According to DFT-HSE06, NaLaSe4 [P4/nbm, No. 125] has a computed direct band gap of 2.18 eV and a computed fundamental gap including spin–orbit effects of 1.45 eV.

According to DFT-r2SCAN, Cd3Zn2Se3STe [Cm, No. 8] (+2% [010] uniaxial strain, lateral dimensions fixed) has a lowest q = 0 optical phonon frequency ν_opt (minus sign if imaginary) of 34.80 cm^-1.

At the HSE06+D3(BJ) level, HfZrVSe6 [R3, No. 146] (remark: doubtful: it includes the strain energy of another functional's geometry) shows an E_f of -1.23 eV/atom.

At the DFT-r2SCAN level, Ba4Ag3 [R-3m, No. 166] shows a ħω_p of 2.75 eV, an RMS Fermi velocity of 3.51 ×10⁵ m/s, a ρ·λ of 24.4 ×10⁻¹⁶ Ω m², a minimum plasma frequency of 2.72 eV, a max. plasma freq. of 2.77 eV and a figure of merit ρλ along the optimal transport axis of 24.1 ×10⁻¹⁶ Ω m².

At the r²SCAN+rVV10 level, K6OSe2 [P-3m1, No. 164] shows a band gap pressure coefficient of 121 meV/GPa, a computed V(dE_g/dV) of -2.71 eV, a computed volume deformation potential of the minimum direct band gap of -2.71 eV and a bulk modulus −V(∂P/∂V) of 22.3 GPa.

According to DFT-r2SCAN, La3RhSn [Pnma, No. 62] has an average QTAIM atomic volume of La of 26.1 Å3, an average QTAIM atomic volume of Rh of 31.9 Å3 and an average QTAIM atomic volume of Sn of 43.4 Å3.

At the r²SCAN+rVV10 shifted to the HSE06 gap level, Rb2CuCl4 (rubidium tetrachlorocuprate(II)) [Cmce, No. 64] shows a computed energy difference ΔE (absorption onset minus band gap) of 0.59 eV, a photon energy at which the direct absorption coefficient reaches 10 μm⁻¹ of 3.08 eV, an α at 589 nm (direct transitions only) of 0.00 per μm and a theoretical maximum power conversion efficiency of a 0.5 μm thick solar cell from direct absorption of 3.1 %.

At the r²SCAN+SOC level, electrons as charge carriers in rhombohedral pyrochlore La3Zn2Sb3O14 shows a S at carrier concentration 1e+18 cm⁻³ and T = 900 K of -515 μV K⁻¹, a S at carrier concentration 1e+19 cm⁻³ and T = 900 K of -319 μV K⁻¹ and a S at carrier concentration 1e+20 cm⁻³ and T = 900 K of -142 μV K⁻¹.

According to r²SCAN+rVV10, SrSnSe2 [R-3m, No. 166] has a computed min. direct gap (incl. SOC) of 1.26 eV.

At the DFT-HSE06 level, Ti4CuSi4(010) [C2/m, No. 12] (3.6 Å slab) shows a D(E) averaged from about 0.2 eV below to about 0.2 eV above EF of 0.684 states/eV per atom.

According to DFT-PBEsol, Rb2NaNF6 [Fm-3m, No. 225] has an average electron effective mass of 1.44 m0.

At the HSEsol, of the electrons alone, at long wavelengths level, Al2GeTe [I-42d, No. 122] shows a birefringence Δn of 0.024 and a RI of 3.143.

According to r²SCAN+rVV10 shifted to the HSE06 gap, SrInSnH [P3m1, No. 156] has a computed energy difference ΔE (absorption onset minus band gap) of 0.48 eV, a photon energy at which the direct absorption coefficient reaches 10 μm⁻¹ of 1.83 eV, an α at 589 nm (direct transitions only) of 26 per μm and a theoretical maximum power conversion efficiency of a 0.5 μm thick solar cell from direct absorption of 16.7 %.

According to DFT-HSE06, MnMoAs2 [Pmn2_1, No. 31] (moments aligned ↑↑↓↓) has a net magnetization of 0.00 μB per atom.

At the r²SCAN+rVV10 level, Rb2MgPa2Se6 [C2/m, No. 12] shows an average electron effective mass of 7.30 m0.

At the DFT-r2SCAN level, BaSrPdF6 [Aea2, No. 41] shows a stiffness coefficient c44 of 20.7 GPa, a stiffness coefficient c55 of 20.1 GPa and a stiffness coefficient c66 of 27.4 GPa.

At the r²SCAN shifted to the HSE06 gap level, RbBe2F5 [C2] shows a photon energy at which the direct absorption coefficient reaches 1 μm⁻¹ of 9.72 eV, a computed energy difference ΔE (absorption onset minus band gap) of 0.12 eV, a photon energy at which the direct absorption coefficient reaches 10 μm⁻¹ of 10.88 eV, an α at 589 nm (direct transitions only) of 0.00 per μm and a theoretical maximum power conversion efficiency of a 0.5 μm thick solar cell from direct absorption of 0.0 %.

At the DFT-r2SCAN level, La2PdCu3 [Fmmm, No. 69] shows a wavelength of the dip in R(λ) of 580 nm and a reflectance at the dip minimum of 41 %.

According to SG4, TaPt [Pmma, No. 51] has a lowest q = 0 optical phonon frequency ν_opt (minus sign if imaginary) of 68.30 cm^-1.

At the DFT-r2SCAN level, Sc2In [P-62m] shows an atomic volume of 23.6 Å^3/atom.

At the DFT-r2SCAN level, HfZrTiNi3PdAs4 [Pm, No. 6] shows a ħω_p of 0.91 eV, an RMS Fermi velocity of 2.03 ×10⁵ m/s, a ρ·λ of 133 ×10⁻¹⁶ Ω m², a minimum plasma frequency of 0.71 eV, a max. plasma freq. of 1.10 eV and a figure of merit ρλ along the optimal transport axis of 97.6 ×10⁻¹⁶ Ω m².

According to r²SCAN+rVV10, C10H8CdCl2N2 [Pban, No. 50] has an E_f of -0.19 eV/atom.

At the r²SCAN with HSE06 band edges level, a nitrogen dopant on an oxygen site (NO) in delafossite copper scandium oxide [R-3m, No. 166] (remark: further charges may be stable) shows a zero-phonon transition energy for electron capture by the q = 0 defect of 2.86 eV, a reorganisation energy λ for electron capture by a centre of charge 0 of 0.47 eV, a ⟨ħω⟩ (e⁻ capture, initial q = 0) of 67 meV, a lower bound on the Huang–Rhys factor S for electron capture in charge state 0 of 7.1, a classical CC-diagram barrier to nonradiative electron trapping by a defect of charge 0 of 3.02 eV and an emission peak energy for radiative electron capture in charge state 0 of 2.38 eV.

At the DFT-r2SCAN level, Ra2HfSnO6 [Fm-3m, No. 225] shows an energy above the hull (EAH) of 0.0 meV/atom, a crystal binding energy relative to isolated atoms of 5.95 eV/atom, a density of 9.49 g cm⁻³ and a ΔEf with SOC of -2.980 eV/atom.

At the r²SCAN with HSE06 band edges level, a germanium dopant on a boron site (GeB) in β-potassium tetrahydridoborate (in equilibrium with the host's decomposition products) shows an energy of formation for net charge +1 with the electron chemical potential at the VBM of -1.25 eV, an energy of formation for net charge 0 with the electron chemical potential at the VBM of 3.87 eV and an energy of formation for net charge -1 with the electron chemical potential at the VBM of 9.04 eV.

At the DFT-HSE06 level, CsKSe [P4/nmm, No. 129] shows a computed band-gap energy of 2.90 eV.

According to DFT-r2SCAN, ScZr3Pt2 [Pmc2_1, No. 26] has a ρλ product along the least favorable axis of 45.4 ×10⁻¹⁶ Ω m².

At the DFT-r2SCAN level, Sc2NTe [R-3m, No. 166] shows a Sc 3d electron count per atom (filled states) of 1.7, a normalized first moment of the occupied Sc 3d projected density of states about EF of -2.83 eV, a N 2p electron count per atom (filled states) of 4.3, a normalized first moment of the occupied N 2p projected density of states about EF of -4.07 eV, a Te 5s electron count per atom (filled states) of 1.7 and a normalized first moment of the occupied Te 5s projected density of states about EF of -12.23 eV.

According to r²SCAN+rVV10 with HSE06 band edges, the bismuth self-interstitial (Bi_{i}) in SrMg2Bi2 [P-3m1, No. 164] (optimal growth conditions for forming the defect) has an energy of formation for net charge +3 with the electron chemical potential at the VBM of 1.39 eV, an energy of formation for net charge +2 with the electron chemical potential at the VBM of 1.59 eV, an energy of formation for net charge +1 with the electron chemical potential at the VBM of 1.98 eV, an energy of formation for net charge -1 with the electron chemical potential at the VBM of 3.44 eV, an energy of formation for net charge -2 with the electron chemical potential at the VBM of 4.96 eV and an energy of formation for net charge -3 with the electron chemical potential at the VBM of 6.48 eV.

At the perturbation theory (r²SCAN) level, K2Pd3Se4 [Fddd, No. 70] shows a high-frequency dielectric constant used as input to AMSET of 7.8.

At the DFT-HSE06 level, Mg3HgO4 [Pmn2_1, No. 31] shows a computed band-gap energy of 2.59 eV.

At the PET-OMat-S (machine-learned potential) level, Al4AsSb3 [P3m1, No. 156] (remark: without LO-TO splitting) shows a maximum zone-center phonon frequency (no LO-TO splitting) of 344 cm^-1.